Computed values

| Compound | Space group | Theory | Result |
|---|---|---|---|
| CaScPd6 intermetallic | P4/mmm, no. 123 | r2SCAN | ε″ (interband, 0.5 eV) 23; ε″ (interband, 0.75 eV) 8.7; ε″ (interband, 1 eV) 20; ε″ (interband, 1.25 eV) 17; ε″ (interband, 1.5 eV) 16; ε″ (interband, 2 eV) 18 |
| barium gallium tin arsenide Ba2GaSnAs | P21/m, no. 11 | HSE06 + SOC | intrinsic S at T = 300 K (DOS scattering model) 372 μV/K; intrinsic S at T = 600 K (DOS scattering model) 207 μV/K; intrinsic S at T = 900 K (DOS scattering model) 149 μV/K |